compound & symmetry & functional & density of states within about 0.2 eV of the Fermi level [states/eV per atom] \\
\hline
CaMgSb & I4/mmm & r2SCAN & 0.203 \\